DFT results

PET-OMat-S (machine-learned potential) run on ZnLiKTe2 [I-4m2] finished: unit cell volume = 294.5 Å³, number of atoms in the cell = 10